| Compound | Symmetry | Theory | Remark | Net moment [μB/formula unit] |
|---|---|---|---|---|
| AcTh2PS4 | Pna2_1, #33 | r²SCAN+rVV10 | - | 0.00 |
| YbVO4 | I41/amd | BLYP | - | 1.00 |
| PrZrO2N | P2_1/c, #14 | r²SCAN | 4f moments left out | 0.00 |
| BiMnAsO6 | P312, #149 | r²SCAN+U | - | 0.00 |
| VClBr3 | Pmn21 | HSE06+D3(BJ) | another spin order may be lower | 1.0 |
| LuYMoFe3 | P63mc | r²SCAN | - | 0.00 |
| ZrNb2Al4 | I4/mmm, #139 | r²SCAN | - | 0.00 |
| CrNi5 | P-62m | HSE06 | - | 6.64 |